DFT results

| Compound | Symmetry | Functional | Result |
|---|---|---|---|
| AsSbSe3 | Pnma, No. 62 | HSE | calculated 1L band gap 1.32 eV |
| CuC4N2H4Cl2 | C2/m, No. 12 | HSE | calculated 1L band gap 3.03 eV |
| Br6SrTh | Pmma, No. 51 | HSE | calculated 1L band gap 3.83 eV |
| C2H8CaO6P2 | C2/c, No. 15 | HSE | calculated 1L band gap 6.71 eV |
| RhSbS3 | P21/m | HSE | calculated 1L band gap 1.06 eV |
| CaF10Te2 | C2/c, No. 15 | HSE | calculated 1L band gap 6.56 eV |
| As2Ge3P | C2/m, No. 12 | r2SCAN+rVV10 | calculated 1L band gap 1.84 eV; calculated minimum direct band gap of the monolayer 2.00 eV |